Computed values

Q: What does r2SCAN give for MgAl3 (space group Pm-3m)?
A: The permittivity at 633 nm (ε1) is -52 and the permittivity at 633 nm (ε2) is 45.

Task: estimate the r2SCAN result for tetragonal La₂Ni₄PdAs₃ (space group P-4m2).
Answer: permittivity at 633 nm (ε1) 0.82 and permittivity at 633 nm (ε2) 16

Task: estimate the r2SCAN+rVV10 result for rhombohedral Ba₂IrGa (space group R3m).
Answer: permittivity at 633 nm (ε1) -0.09 and permittivity at 633 nm (ε2) 11

Q: What does r2SCAN give for trigonal Y₃HfAl₈ (space group P3m1)?
A: The permittivity at 633 nm (ε1) is 4.7 and the permittivity at 633 nm (ε2) is 28.

Task: estimate the r2SCAN result for monoclinic AgF (space group P2₁/m).
Answer: permittivity at 633 nm (ε1) 5.3 and permittivity at 633 nm (ε2) 1.5

Task: estimate the r2SCAN result for orthorhombic Y₂HfNiCu₂Al₃ (space group Amm2).
Answer: permittivity at 633 nm (ε1) 0.62 and permittivity at 633 nm (ε2) 19

Q: What does r2SCAN give for tetragonal SrAgAu₂Ga (space group I-4m2)?
A: The permittivity at 633 nm (ε1) is -16 and the permittivity at 633 nm (ε2) is 14.

Task: estimate the r2SCAN result for orthorhombic SrCu₃Al₂ (space group Cmcm).
Answer: permittivity at 633 nm (ε1) -5.5 and permittivity at 633 nm (ε2) 17

Q: What does r2SCAN give for tetragonal ordered W₀.₅Mo₀.₅Cr (space group P4/mmm)?
A: The permittivity at 633 nm (ε1) is 7.9 and the permittivity at 633 nm (ε2) is 33.

Q: What does r2SCAN give for tetragonal Ca₂Ag₃GaAl₄ (space group P-4m2)?
A: The permittivity at 633 nm (ε1) is -3.0 and the permittivity at 633 nm (ε2) is 15.

Task: estimate the r2SCAN result for rhombohedral LiCa₂Rh₃ (space group R-3m).
Answer: permittivity at 633 nm (ε1) -0.12 and permittivity at 633 nm (ε2) 14

Q: What does r2SCAN give for tetragonal CuMnS₂ (space group P-4m2)?
A: The permittivity at 633 nm (ε1) is 2.5 and the permittivity at 633 nm (ε2) is 0.55.

Q: What does r2SCAN give for hexagonal ScMoB₄ (space group P6/mmm)?
A: The permittivity at 633 nm (ε1) is 1.5 and the permittivity at 633 nm (ε2) is 22.

Task: estimate the r2SCAN result for orthorhombic Ba₂Rh₂In (space group Immm).
Answer: permittivity at 633 nm (ε1) 0.80 and permittivity at 633 nm (ε2) 16

Task: estimate the r2SCAN result for orthorhombic Sc₃RuRh₂Si₃ (space group Amm2).
Answer: permittivity at 633 nm (ε1) 3.6 and permittivity at 633 nm (ε2) 14

Q: What does r2SCAN give for cubic Mn₃GaN (space group Pm-3m)?
A: The permittivity at 633 nm (ε1) is 1.5 and the permittivity at 633 nm (ε2) is 14.